Simulation summary

| crystal | space group | case | lab value | functional | remark | result |
|---|---|---|---|---|---|---|
| (101) InSbS$_{3}$ surface | Pnma, no. 62 | Sb termination above S and S, from the bulk band edges | - | hybrid DFT (HSE06) | - | conduction band minimum below the vacuum level 3.1 eV |
| PbHfO$_{3}$/SrHfO$_{3}$, strained to PbHfO$_{3}$ (001) | - | - | - | a dielectric-dependent hybrid+SOC | - | hole barrier from PbHfO$_{3}$ into SrHfO$_{3}$ 1.27 eV; computed band gap E$_{g}$ of PbHfO$_{3}$ 3.48 eV; computed band gap E$_{g}$ of SrHfO$_{3}$ 6.43 eV |
| HfIr$_{2}$Si$_{2}$ | P4/nmm, no. 129 | - | - | DFT (r2SCAN) | - | per-atom electron population of the occupied Hf(5d) states 2.9; E$_{F}$-referenced center of mass of the occupied Hf 5d partial DOS -2.69 eV; per-atom electron population of the occupied Ir(5d) states 8.1; E$_{F}$-referenced center of mass of the occupied Ir 5d partial DOS -3.78 eV; per-atom electron population of the occupied Si(3p) states 2.8; E$_{F}$-referenced center of mass of the occupied Si 3p partial DOS -4.69 eV |
| Li2In2SiSe6 | Cc | - | - | r2SCAN+rVV10 | - | electron density-of-states effective mass 0.34 mₑ; effective DOS N$_{c}$ (T = 300 K) 4.9e+18 cm⁻³; CB1–CB2 separation 0.52 eV; hole effective mass 1.3 mₑ; hole DOS effective mass 1.6 mₑ; effective density of states in the valence band at 300 K 5.2e+19 cm⁻³ |
| TlSr$_{2}$CaCu$_{2}$O$_{7}$ | P4/mmm, no. 123 | - | - | DFT (r2SCAN) | - | product of resistivity and electron mean free path along the least favourable axis 351 ×10⁻¹⁶ Ω m² |
| Al3GaPAs2Sb | P1 | - | - | PBE0 | - | computed bandgap energy 2.3 eV |
| Cr$_{2}$F$_{7}$ | Imma, no. 74 | - | - | r2SCAN+U | - | mean atomic volume 13 Å³/atom |
| K$_{2}$SrPuF$_{8}$ | I-4m2, no. 119 | - | - | r2SCAN+U | - | mean atoms-in-molecules (AIM) charge on K 0.89 e; mean atoms-in-molecules (AIM) charge on Sr 1.74 e; mean atoms-in-molecules (AIM) charge on Pu 2.79 e; mean atoms-in-molecules (AIM) charge on F -0.79 e |
| Rb$_{2}$Ag$_{2}$ThS$_{4}$ | C2/m, no. 12 | lattice parameters set to K$_{2}$Ag$_{2}$ThS$_{4}$ values | - | DFT (r2SCAN) | - | min. optical phonon freq. at Γ (imag. as negative) 62.12 1/cm; mean electronic dielectric constant ε$_{∞}$ 5.050; zero-frequency electronic refractive index (directional average) 2.247 |
| PdNi2Al | P4/mmm | - | - | HISS | doubtful: the cell isn't fully relaxed | min. optical phonon freq. at Γ (imag. as negative) 155.5 1/cm |
| ilmenite-type LiNbO3 | R-3 | interstitial Li | - | the study of a defect in HSE06 (with r2SCAN's lattice and size correction) | - | HSE06 donor ionization energy 1.00 eV; defect acceptor charge transition level (CTL) relative to E$_{V}$ from the HSE06 hybrid functional 4.62 eV; deepest defect level from the nearest band edge (HSE06) 1.00 eV |
| (101) BaPtGe$_{3}$ surface | I4mm, no. 107 | Ge termination above Ge and Pt | - | DFT (r2SCAN) | - | work function 4.6 eV |
| CuZn(110) on ThO2(111) (fluorite structure) | - | - | - | r2SCAN+rVV10 with HSE06 band edges | - | Schottky barrier height for electrons 2.75 eV |
| MnRhCoAl | F-43m, no. 216 | - | - | DFT (r2SCAN) | - | lattice constant a 5.865 Å; density 8.027 g/cm^3; mean NN distance 2.539 Å |
| Ga8As7P | F-43m | P 2p core level, reference: CoP, in space group 62 | - | DFT (r2SCAN) | - | VBM-referenced binding energy (BE) 128.28 eV; XPS binding energy shift -1.22 eV; initial-state contribution to the core-level shift -1.57 eV; screening contribution to the core-level shift 0.36 eV |
| NiPtGe$_{2}$ | Pmn2$_{1}$, no. 31 | - | - | DFT (r2SCAN) | - | free-carrier plasma energy without interband screening 4.48 eV; minimum unscreened plasma energy over polarizations 4.18 eV; lowest plasmon energy 18.59 eV; absorptance averaged over the solar spectrum in the opaque limit 45 %; luminous transmittance T$_{lum}$ for a 10 nm thin film 21 %; hyperbolic bandwidth 0.00 eV |
| stannite Ag$_{2}$CdGeSe$_{4}$ | - | nitrogen-on-selenium substitution (N$_{Se}$), growth conditions giving the lowest defect formation energy | - | r2SCAN+rVV10 with HSE06 band edges | - | E$_{form}$ at the VBM (q = 0) 3.01 eV; E$_{form}$ at the VBM (q = -1) 3.47 eV |
| 4H-carborundum | - | (0001) biaxial strain, ε = -2.4% | - | DFT (r2SCAN) | - | strain energy per atom 24.77 meV/atom; mean biaxial stress (tension positive) -16.67 GPa |
| Fr$_{4}$HfS$_{4}$ | I-42m, no. 121 | - | - | r2SCAN+SOC | - | r2SCAN gap with SOC 3.15 eV |
| Cu$_{3}$AsS$_{4}$ | Pmn2$_{1}$, no. 31 | - | - | r2SCAN+SOC | The undoped crystal's own electrons and holes change the coefficient by 10 μV/K or more up to 10¹⁸ per cm³ at 300 K, up to 10²⁰ at 600 K and up to 10²⁰ at 900 K, and the second set's often at heavier doping and lower temperature too. Those values, of which some even have their sign reversed, hang on the gap, and on giving electrons and holes the same relaxation time. r2SCAN usually makes a gap too narrow. HSE06 gives these bands a gap of 0.94 eV | number density of carriers of each sign without doping at 300 K 2.7e+17 cm⁻³; number density of carriers of each sign without doping at 600 K 9.8e+18 cm⁻³; number density of carriers of each sign without doping at 900 K 5.2e+19 cm⁻³ |
| Nb$_{2}$RhZn | P4/mmm, no. 123 | - | - | DFT (r2SCAN) | - | imaginary part of the interband dielectric function at 3 eV 14; imaginary part of the interband dielectric function at 5 eV 9.1 |
| BeO(11−20)/Be(0001) interface | - | - | - | r2SCAN+rVV10 | - | interface spacing 2.25 Å |
| Sr3Cr2ZrO9 | C2 | - | - | r2SCAN+U | - | antiferromagnetic-to-paramagnetic transition temperature 90 K; magnetic transition temperature from mean-field theory (MFT) 168 K; Curie-Weiss temperature θ$_{CW}$ 2.6 K; magnon energy bandwidth 74 meV; maximum magnon propagation speed 14 km s⁻¹; minimum spin-wave velocity 5.4 km s⁻¹ |
| La$_{8}$Zn$_{2}$Ga | C2/m, no. 12 | - | - | DFT (r2SCAN) | - | closest La–Zn contact distance 3.14 Å; closest La–Ga contact distance 3.18 Å |
| Sr$_{2}$IrSbN | P4/mmm, no. 123 | - | - | r2SCAN+rVV10 | - | bulk elastic modulus 72 GPa |
| copper(II) oxysulfate | Pnnm, no. 58 | - | Cu2O(SO4) (dolerophanite, C2/m): density = 4.17 g/cm³ (specific gravity) | r2SCAN+U | - | convex hull distance ΔE$_{hull}$ 64 meV/atom; density 3.86 g/cm^3 |
| monolayer MoSSe (S side down)/Cu(111) interface | - | - | - | r2SCAN+rVV10 with HSE06 band edges | this method failed a lab check: a barrier's change between two contacts, against spectra | Schottky barrier height for electrons 0.358 eV; Schottky barrier height for holes 1.589 eV |
| sodium monosulfide | P6$_{3}$/mmc, no. 194 | - | - | DFT (r2SCAN) | has imaginary modes; without LO-TO splitting | highest phonon wavenumber at q = 0 (without LO–TO splitting) 281 1/cm |
| Ba$_{2}$PtPd | P2$_{1}$/m, no. 11 | - | - | DFT (PBEsol) | - | min. optical phonon freq. at Γ (imag. as negative) 43.49 1/cm |
| CdZnGe$_{2}$P$_{4}$ | I-4, no. 82 | phosphorus vacancy (V$_{P}$), growth conditions giving the lowest defect formation energy | - | r2SCAN with HSE06 band edges | - | defect formation energy E^f for a mid-gap Fermi level 1.59 eV |
| TaRh$_{2}$Zn | Fm-3m, no. 225 | - | - | DFT (r2SCAN) | - | real dielectric function ε$_{1}$(633 nm) 9.4; imaginary permittivity ε″ at 633 nm 17 |
| amorphous 45.2SnO$_{2}$-25.8SiO$_{2}$-21.5ZrO$_{2}$-7.5In$_{2}$O$_{3}$ (mol%) | - | - | - | r2SCAN+rVV10 | a learned potential made the glass | mean Born charge of In 3.35 e; mean Born charge of O -2.07 e; mean Born charge of Si 3.48 e; mean Born charge of Sn 4.02 e; mean Born charge of Zr 4.87 e |